DFT results

At the DFT-r2SCAN level, Ta₆S (No. 15) shows a cell volume V of 980.6 Å³ and a number of atoms in the cell of 56. According to DFT-r2SCAN, SnZnGd (No. 194) has a conventional cell volume (12 atoms) of 283.8 Å³. At the SevenNet-0 (machine-learned potential) level, YScO₃ (No. 148) shows a unit cell volume (hexagonal axes, Z = 6) of 403.2 Å³. At the r²SCAN+rVV10 level, chalcopyrite AgInS2 (I-42d) shows a unit cell volume (16 atoms) of 388.0 Å³. According to AM05, Au₂Ca₂AsP (No. 8) has a cell volume of 257.2 Å³, a number of atoms in the cell of 12 and a volume per atom of 21.44 Å³. According to DFT-PBE, Na₄SiGeO₆ (No. 8) has a unit cell volume of 334.7 Å³ and a number of atoms in the cell of 24. According to DFT-PBEsol, AgGeSeF (No. 129) has a unit cell volume (Z = 2) of 135.7 Å³. At the DFT-r2SCAN level, PbS₂ (lead(IV) sulfide) (No. 227) shows a cell volume V (48 atoms) of 1268 Å³.